Simulation summary

* Ag2GeTe2S (Cmc21): r2SCAN+rVV10 ratio of the r2SCAN band gap to the average electron effective mass 1.91 eV/mₑ